First-principles data

formula & space group & system & theory & result \\
\hline
Ti$_3$Ni$_2$Pd$_2$Sb$_4$ & Pm, monoclinic & - & r2SCAN & modulus of rigidity (G) 43.3 GPa; Young's modulus 116 GPa; transverse contraction ratio 0.33; theoretical density 7.89 g/cm³; bulk modulus −V(∂P/∂V) 113 GPa; universal anisotropy 0.26 \\
FeRuAl$_2$ & Fm$\bar{3}$m, cubic & double counting: fixed, bands: r2scan, kelvin: 600 & r2SCAN+DMFT at 600 K with a fixed double counting, paramagnetic & band gap of the paramagnetic state from DMFT 0.0 eV \\